DFT results

non-crystalline Al25Si12.5O62.5 (at.%), Cr-on-Al substitution (CrAl), site-to-site average by HSE06 (remark: this method failed its lab check; a learned potential made the glass; HSE06 spreads holes too much in silica) => effective correlation energy U_eff at q = +1 1.39 eV, effective correlation energy U_eff at q = 0 2.19 eV
amorphous InGaZnO4, interstitial O, mean over sites by HSE06 (remark: this method failed its lab check; a learned potential made the glass) => effective correlation energy U_eff at q = 0 1.01 eV, effective correlation energy U_eff at q = -1 -0.66 eV
non-crystalline Hf18.18Si18.18N18.18O45.45 (at.%), Ni-on-Si substitution (NiSi), site-to-site average by HSE06 (remark: this method failed its lab check in oxides; a learned potential made the glass; only 2 of 6 sites gave a value) => effective correlation energy U_eff at q = -1 0.95 eV
non-crystalline N57.14Si42.86, Cu-on-Si substitution (CuSi), site-to-site average by HSE06 (remark: this method failed its lab check in oxides; a learned potential made the glass; only 2 of 6 sites gave a value) => effective correlation energy U_eff at q = -2 1.86 eV
amorphous SiO2, interstitial Pt, mean over sites by HSE06 (remark: this method failed its lab check; a learned potential made the glass; HSE06 spreads holes too much in silica) => effective correlation energy U_eff at q = +1 1.75 eV, effective correlation energy U_eff at q = 0 3.00 eV
amorphous La2O3, Zr on La's site, mean over sites by HSE06 (remark: this method failed its lab check; a learned potential made the glass; only 1 of 5 sites gave a value) => effective correlation energy U_eff at q = 0 -0.27 eV